DFT results

When In4SiO8 (C2/m) (at 4 GPa) is calculated with mBJ (remark: doubtful), the harmonic average of the effective mass of holes over crystal directions is 6.223 m_e.
When a disordered solid solution of CuAl(S<sub>1−x</sub>Se<sub>x</sub>)<sub>2</sub> (x = 0.25) (I-42d) is calculated with HSE, the calculated bandgap energy is 2.90 eV.